DFT results

Ta on Zr's site in 1T-ZrSe2 [P-3m1] (in the growth that favours it most) was studied in r2SCAN+rVV10 with HSE06 band edges, where its formation energy E<sub>f</sub> of the defect with charge +1 for a Fermi level at the top of the valence band equals -0.22 eV, its formation energy E<sub>f</sub> of the defect with charge 0 for a Fermi level at the top of the valence band equals 0.49 eV and its formation energy E<sub>f</sub> of the defect with charge -1 for a Fermi level at the top of the valence band equals 1.56 eV.